[PBEsol] Nb2TaMo4 in R3m, rhombohedral: bulk elastic modulus = 242 GPa
[PBEsol] Sc3Nb4FeC8 in R-3m, rhombohedral: bulk elastic modulus = 245 GPa
[r2SCAN+rVV10] LiLaBi2 in P4/nmm: bulk elastic modulus = 45 GPa
[r²SCAN] RhSF in P6_3mc, hexagonal: bulk elastic modulus = 39 GPa
[SevenNet-l3i5 (machine-learned potential)] SrPtZn in P6_3/mmc, hexagonal: bulk elastic modulus = 60 GPa
[PET-OMAD-S (machine-learned potential)] CuAu3In8 in Pm-3m, cubic: bulk elastic modulus = 68 GPa
[r²SCAN] HfNb2C2 in Immm, orthorhombic: bulk elastic modulus = 214 GPa
[r2SCAN+rVV10] Co2PdTe6 in P-31m, trigonal: bulk elastic modulus = 58 GPa
[r2SCAN+U] TiNbO4 in I4_1md, tetragonal: bulk elastic modulus = 207 GPa
[LDA] Ge2Y2S5 in P-3m1, trigonal: bulk elastic modulus = 50 GPa
[r²SCAN] Ca5Te3O14 in Cmce, orthorhombic: bulk elastic modulus = 128 GPa
[r²SCAN] Rh5Al2Si in Pbam, orthorhombic: bulk elastic modulus = 233 GPa
[r²SCAN] Li2Al2Si4O11(OH)2·H2O in P1, triclinic: bulk elastic modulus = 50 GPa
[r2SCAN+U] Zn2VO4 in C2/m, monoclinic: bulk elastic modulus = 77 GPa
[r²SCAN] Ni8In2As in P4/mmm: bulk elastic modulus = 174 GPa
[r²SCAN] Cr2Ir2Co2GaSi in P-4m2: bulk elastic modulus = 233 GPa
[HSE06] TaRh2Al in P4/mmm, tetragonal: bulk elastic modulus = 244 GPa
[r2SCAN+U] LiMnO(AsO4) in P-1, triclinic: bulk elastic modulus = 102 GPa
[r²SCAN] Sc2InIrO8 in Cmmm, orthorhombic: bulk elastic modulus = 178 GPa
[r²SCAN] NaBa2ReO6 in Fm-3m, cubic: bulk elastic modulus = 94 GPa
[MACE-MPA-0 (machine-learned potential)] CrRh2Ge in I4/mmm: bulk elastic modulus = 207 GPa
[r²SCAN] SrPd2Si2 in P4/nmm, tetragonal: bulk elastic modulus = 100 GPa
[r2SCAN+rVV10] SnSi3 in P-4m2: bulk elastic modulus = 80 GPa
[r²SCAN] Sr10Ca2Al14O32Te in I-4: bulk elastic modulus = 93 GPa
[GAM] Mg6NPSb2 in Fm-3m: bulk elastic modulus = 58 GPa
[r²SCAN] Sc3CrB7 in Cmcm, orthorhombic: bulk elastic modulus = 192 GPa
[r²SCAN] Y3RhIn3Ge2 in P-62m, hexagonal: bulk elastic modulus = 90 GPa
[r²SCAN] VPdPt6 in P4/mmm: bulk elastic modulus = 252 GPa
[r²SCAN] BaMg4Ga2 in Cmmm: bulk elastic modulus = 40 GPa
[r²SCAN] Y4O(NO3)(OH)9 (yttrium oxide nitrate hydroxide) in P2_1, monoclinic: bulk elastic modulus = 70 GPa
[r²SCAN] GdMgPd in P-62m: bulk elastic modulus = 73 GPa
[r²SCAN] Ni2PtSn in P4/mmm, tetragonal: bulk elastic modulus = 198 GPa